At the r²SCAN+rVV10 level, the AlGaN$_{2}$(110) (Pmc2$_{1}$) [wurtzite (10-10)]/RbN$_{3}$(100) (I4/mcm) interface shows a work of separation W$_{sep}$ of 0.85 J/m², a shortest distance across the interface of 1.98 Å and an interface dipole Δ of 1.93 eV.